DFT results

| compound | symmetry | system | method | result |
|---|---|---|---|---|
| Tl₂Mn₃O₈ | C2/m | - | r²SCAN+U | computed energy gap including spin-orbit interaction 0.00 eV |
| Sc5TaRu6 | Cmmm | - | r2SCAN | computed energy gap including spin-orbit interaction 0.00 eV |
| LaYb3S6 | P21/m | - | r²SCAN+rVV10 | computed energy gap including spin-orbit interaction 0.00 eV |
| InSbTe₂ | P2₁/m | - | HSE06 | computed energy gap including spin-orbit interaction 0.00 eV |
| MgW0.35Mo0.65O4 | P2/c | random alloy | HSE06 | computed energy gap including spin-orbit interaction 4.11 eV; computed smallest valence-to-conduction band separation at the same k-point 4.13 eV; computed bandgap bowing coefficient b 0.73 eV |
| Ca₃Pt₂P₃ | Cmcm | - | r2SCAN | computed energy gap including spin-orbit interaction 0.00 eV |
| ZnSi₀.₆₂₅Ge₀.₃₇₅N₂ | Pna2₁ | randomly mixed alloy | HSE06 | computed energy gap including spin-orbit interaction 4.32 eV; computed bandgap bowing coefficient b 0.55 eV |
| La4Te3S | Cmmm | - | HSE06 | computed energy gap including spin-orbit interaction 0.00 eV |
| Cu₂Zn₀.₂₅Mg₀.₇₅SiSe₄ | Pmn2₁ | randomly mixed alloy | HSE06 | computed energy gap including spin-orbit interaction 1.96 eV; computed bandgap bowing coefficient b 0.10 eV |
| ZnSn₀.₆₂₅Si₀.₃₇₅As₂ | I-42d | randomly mixed alloy | HSE06 | computed energy gap including spin-orbit interaction 1.12 eV |
| Hf₃Te₄S₂ | P3m1 | - | HSE06 | computed energy gap including spin-orbit interaction 0.00 eV |
| InAsSb (Sb fraction 0.889) | F-43m | randomly mixed alloy | HSE06 | computed energy gap including spin-orbit interaction 0.09 eV; computed bandgap bowing coefficient b 0.66 eV |
| BaIrGa₂ | Cmcm | - | r2SCAN | computed energy gap including spin-orbit interaction 0.00 eV |
| LaY₀.₇₅In₀.₂₅O₃ | Pnma | randomly mixed alloy | HSE06 | computed energy gap including spin-orbit interaction 5.66 eV |
| Cs₂CuCmBr₆ | Fm-3m | - | r²SCAN+rVV10 | computed energy gap including spin-orbit interaction 1.62 eV |
| GaAlSb (Ga fraction 0.622) | F-43m | randomly mixed alloy | HSE06 | computed energy gap including spin-orbit interaction 1.11 eV; computed smallest valence-to-conduction band separation at the same k-point 1.33 eV; computed bandgap bowing coefficient b 0.29 eV |
| MgW0.75Mo0.25O4 | P2/c | random alloy | HSE06 | computed energy gap including spin-orbit interaction 4.34 eV; computed smallest valence-to-conduction band separation at the same k-point 4.39 eV; computed bandgap bowing coefficient b 1.61 eV |
| RaVSeS₂ | Amm2 | - | r²SCAN+rVV10 | computed energy gap including spin-orbit interaction 0.00 eV |
| W₂RuB₂ | Immm | - | r2SCAN | computed energy gap including spin-orbit interaction 0.00 eV |
| Ag₅AuSe₄ | C2/m | - | r2SCAN | computed energy gap including spin-orbit interaction 0.00 eV |
| TaIrSi | Pnma | - | HSE06 | computed energy gap including spin-orbit interaction 0.00 eV |
| Na₄InIr₃S₈ | R-3m | - | r2SCAN | computed energy gap including spin-orbit interaction 1.40 eV |
| W7Mo5 | Cmmm | - | r2SCAN | computed energy gap including spin-orbit interaction 0.00 eV |
| Ag₅Au | P4/mmm | - | r2SCAN | computed energy gap including spin-orbit interaction 0.00 eV |
| Ba₃Pa₂PuAs₆ | C2/m | - | r²SCAN+rVV10 | computed energy gap including spin-orbit interaction 0.00 eV |
| CsCl-type YSb | Pm-3m | - | r²SCAN+rVV10 | computed energy gap including spin-orbit interaction 0.00 eV |
| LaTaO₄ | Pbca | - | HSE06 | computed energy gap including spin-orbit interaction 4.19 eV |
| Ca4SbAsN | Cmcm | - | HSE06 | computed energy gap including spin-orbit interaction 0.00 eV |
| Pd₃BiAs | Immm | - | HSE06 | computed energy gap including spin-orbit interaction 0.00 eV |
| ZrGe₀.₂₅Si₀.₇₅O₄ | I4₁/a | randomly mixed alloy | HSE06 | computed energy gap including spin-orbit interaction 5.96 eV; computed smallest valence-to-conduction band separation at the same k-point 6.12 eV; computed bandgap bowing coefficient b 0.21 eV |
| Pd₆GeBi | P4/mmm | - | r2SCAN | computed energy gap including spin-orbit interaction 0.00 eV |
| Rh3PtGa4 | I4/mmm | - | r2SCAN | computed energy gap including spin-orbit interaction 0.00 eV |